Simulation summary

When MgRhAl₅ [P4/mmm, tetragonal] is calculated with r2SCAN meta-GGA, the elastic constant C11 is 186 GPa, the elastic constant C12 is 39.7 GPa, the elastic constant C13 is 79.6 GPa, the elastic constant C33 is 119 GPa, the elastic constant C44 is 60.3 GPa and the elastic constant C66 is 21.1 GPa.
When C₃H₂N₂O₃ [P2₁/c, monoclinic] is calculated with r2SCAN+rVV10, the elastic constant C44 is 3.0 GPa, the elastic constant C55 is 11.1 GPa, the elastic constant C66 is 16.0 GPa, the elastic constant C15 is 0.6 GPa, the elastic constant C25 is 0.0 GPa and the elastic constant C35 is 2.4 GPa.
When C₁₁H₁₄BrNO₃S [P-1, triclinic] is calculated with r2SCAN+rVV10, the elastic constant C11 is 15.2 GPa, the elastic constant C12 is 9.9 GPa, the elastic constant C13 is 7.3 GPa, the elastic constant C22 is 22.4 GPa, the elastic constant C23 is 3.5 GPa and the elastic constant C33 is 21.5 GPa.
When Ti₄Ta₂C₅ [C2/m, monoclinic] is calculated with r2SCAN meta-GGA, the elastic constant C44 is 190 GPa, the elastic constant C55 is 174 GPa, the elastic constant C66 is 171 GPa, the elastic constant C15 is 6.8 GPa, the elastic constant C25 is 25.3 GPa and the elastic constant C35 is 16.7 GPa.
When C₃H₈O₆P₂Zn [P2₁/c, monoclinic] is calculated with r2SCAN+rVV10, the elastic constant C44 is 9.9 GPa, the elastic constant C55 is 20.4 GPa, the elastic constant C66 is 19.8 GPa, the elastic constant C15 is -2.2 GPa, the elastic constant C25 is -5.3 GPa and the elastic constant C35 is -17.5 GPa.
When CaIn₂Se₄ [I422, tetragonal] is calculated with r2SCAN+rVV10, the elastic constant C11 is 43.9 GPa, the elastic constant C12 is 34.3 GPa, the elastic constant C13 is 17.8 GPa, the elastic constant C33 is 108 GPa, the elastic constant C44 is 16.7 GPa and the elastic constant C66 is 18.8 GPa.
We ran r2SCAN meta-GGA on FeRh₉Pt₂ [P4/mmm, tetragonal] and found that its elastic constant C11 is 396 GPa, its elastic constant C12 is 209 GPa, its elastic constant C13 is 199 GPa, its elastic constant C33 is 392 GPa, its elastic constant C44 is 164 GPa and its elastic constant C66 is 173 GPa.
When Na₂SrZnSb₂ [Pmc2₁, orthorhombic] is calculated with r2SCAN+rVV10, the elastic constant C11 is 72.9 GPa, the elastic constant C12 is 20.4 GPa, the elastic constant C13 is 21.1 GPa, the elastic constant C22 is 55.2 GPa, the elastic constant C23 is 22.0 GPa and the elastic constant C33 is 56.2 GPa.